First-principles data

At the r2SCAN+rVV10 level, LiBiSnS4 in P4/nnc shows a bulk modulus of 22 GPa.